According to r2SCAN, As$_{3}$LiSi$_{8}$ (P2$_{1}$/m) has a cell volume of 523.9 Å³ and a number of formula units Z of 2.
At the PBEsol level, LiHS (lithium hydrosulfide) (Ama2) shows a conventional cell volume of 182.2 Å³ and a number of formula units Z of 4.